Compound, Symmetry, Case, observed, Functional, Remark, Result
NaAg2TcF8, P2/m, -, -, r²SCAN+rVV10, -, nearest-neighbour bond length d(Tc–F) 1.93 Å; nearest-neighbour bond length d(Ag–F) 2.17 Å; nearest-neighbour bond length d(Na–F) 2.17 Å
triclinic Bi2CuI7(01-1) slab, P1, -, -, r²SCAN+rVV10, -, surface energy γ 0.16 J/m^2
monoclinic Ca3Ag2F8, P2/m, -, -, r2SCAN meta-GGA, -, "m*_h,a 9.4 m_0; hole eff. mass (b direction) 13 m_0"
Cmce BaSiN2(010) on Pnma CaTiO3(001), -, -, -, r²SCAN+rVV10 with HSE06 band edges, -, ΔE_v (film relative to the substrate) 3.31 eV; ΔE_c (film relative to the substrate) 3.52 eV
monoclinic Zr8Co2N(001) slab, C2/m, "outermost layer Zr, subsurface Zr and Co", -, r2SCAN meta-GGA, -, isotropic surface stress f (tensile positive) 2.0 N/m
orthorhombic Ni2InTe, Pbcm, -, -, r2SCAN meta-GGA, -, real relative permittivity (n² − k²) at 633 nm -3.3; dielectric loss factor ε″ at 633 nm wavelength 17
K3TaSe4, Pnma, -, -, r²SCAN+rVV10, -, elastic stiffness C11 37.2 GPa; elastic stiffness C12 15.5 GPa; elastic stiffness C13 10.2 GPa; elastic stiffness C22 26.6 GPa; elastic stiffness C23 13.0 GPa; elastic stiffness C33 31.8 GPa
K2PrIO6, Fm-3m, -, -, r²SCAN shifted to the HSE06 gap, -, photon energy hν at the 10 per micron onset of direct absorption 5.88 eV; absorption coefficient at 589 nm from direct transitions 0.00 per μm; theoretical maximum power conversion efficiency of a 0.5 μm thick solar cell from direct absorption 0.0 %
orthorhombic Ba3SrSn4O12, Pmmm, -, -, r2SCAN meta-GGA, -, modulus of rigidity (G) 99.5 GPa; E 247 GPa; Poisson ratio (ν) 0.24; density 6.96 g/cm^3; bulk modulus (K) 161 GPa; elastic anisotropy index Aᵁ 0.00
Al4PAs2Sb, I-4, -, -, r2SCAN meta-GGA, -, atomic volume 23.8 Å3/atom
glassy GeTeS (atomic ratio Ge:Te:S = 43:36:21), -, -, -, r²SCAN+rVV10, a learned potential made the glass, density 4.757 g/cm^3; E 26.533 GPa; average coordination number 2.823; mean bond length 2.542 Å; formation energy relative to the pure elements -0.045 eV/atom
YMn9Si4, I4/mcm, -, -, r2SCAN meta-GGA, -, atomic volume 14.0 Å3/atom
monoclinic Ra(IO3)2, C2/c, -, -, r2SCAN meta-GGA, -, energy separation between the two highest valence bands 0.02 eV
orthorhombic Ba2TiOS3, Immm, lattice fixed to that of Ba2HfOS3, -, HSE06 hybrid DFT, -, computed minimum direct band gap 1.814 eV
orthorhombic Na2ZnSi2O6, Fdd2, -, -, r2SCAN meta-GGA, -, occupation n_3d per Zn atom 9.9; occupied Zn 3d band center relative to the valence band maximum -3.59 eV; occupation n_3p per Si atom 0.9; occupied Si 3p band center relative to the valence band maximum -4.14 eV; occupation n_2p per O atom 5.2; occupied O 2p band center relative to the valence band maximum -2.42 eV
rhombohedral perovskite cesium trichlorogermanate, -, -, CsGeCl3 (hexagonal): density = 3.15 g/cm³ (298 K), r²SCAN+rVV10, -, modulus of rigidity (G) 9.1 GPa; E 22.8 GPa; Poisson ratio (ν) 0.25; density 3.37 g/cm^3; bulk modulus (K) 15.1 GPa; elastic anisotropy index Aᵁ 1.8